DFT results

r2SCAN run on CsMg2P3O10 [Pbcn] finished: ΔHf = -2.7 eV/atom
r2SCAN run on lanthanum osmium silicide LaOs2Si2 [I4/mmm] finished: ΔHf = -0.8 eV/atom
r2SCAN run on intermetallic Mg2RhIr [Cm] finished: ΔHf = -0.4 eV/atom
MACE-MPA-0 (machine-learned potential) run on LaO6SbSn [P-31m] finished: ΔHf = -2.3 eV/atom
r2SCAN+U run on CuCr3O8 [C2/m] finished: ΔHf = -1.7 eV/atom
SevenNet-l3i5 (machine-learned potential) run on La3NPSb [P21/m] finished: ΔHf = -1.4 eV/atom
r2SCAN run on Y2Ir2Ga [C2/c] finished: ΔHf = -0.9 eV/atom
PET-OMat-S (machine-learned potential) run on Ti2PtAl3 [P63/mmc] finished: ΔHf = -0.7 eV/atom
r2SCAN run on Ba3Ni2O6 [I4/mmm] finished: ΔHf = -2.0 eV/atom
r2SCAN+rVV10 run on rubidium cerium praseodymium sulfide Rb3CePr2S6 [C2/m] finished: ΔHf = -2.1 eV/atom
r2SCAN run on intermetallic Rh7Zn [Fm-3m] finished: ΔHf = -0.1 eV/atom
PBEsol run on O5Sn2Te [P-421c] finished: ΔHf = -1.1 eV/atom